DFT results

* La2Pt4GaAl (space group P-3m1): DFT (r2SCAN) bare conduction-electron plasma energy E_p 4.82 eV, lowest bare plasma energy over all polarisations 4.21 eV, lowest plasmon excitation energy 12.48 eV, localized surface plasmon resonance quality factor −ε_1/ε_2 at 633 nm 0.32, percentage of solar radiation absorbed by an opaque slab 41 %, fraction of daylight transmitted by a 10-nm-thick film 40 %